Computed values

Zn2Cu6Ge (P-1) by DFT (r2SCAN) → convex hull distance ΔE_hull 44 meV atom⁻¹, cohesion energy 3.38 eV atom⁻¹, total DOS at the Fermi energy 0.26 per eV per atom, Sommerfeld constant without mass enhancement 5.49 mJ/(mol K²), mass density 8.76 g/cm3
CuSc2As2 (P63/mmc) by DFT (r2SCAN) → convex hull distance ΔE_hull 113 meV atom⁻¹, cohesion energy 4.70 eV atom⁻¹, total DOS at the Fermi energy 0.38 per eV per atom, Sommerfeld constant without mass enhancement 4.50 mJ/(mol K²), mass density 5.55 g/cm3
Ag3SrF12 (R-3c) by DFT (r2SCAN) → convex hull distance ΔE_hull 58 meV atom⁻¹, cohesion energy 2.95 eV atom⁻¹, total DOS at the Fermi energy 0.57 per eV per atom, Sommerfeld constant without mass enhancement 21.4 mJ/(mol K²), mass density 4.87 g/cm3
ordered V3Ga0.25Al0.75 (Pmmm) by DFT (r2SCAN) → convex hull distance ΔE_hull 83 meV atom⁻¹, cohesion energy 4.55 eV atom⁻¹, total DOS at the Fermi energy 1.10 per eV per atom, Sommerfeld constant without mass enhancement 10.36 mJ/(mol K²), mass density 5.71 g/cm3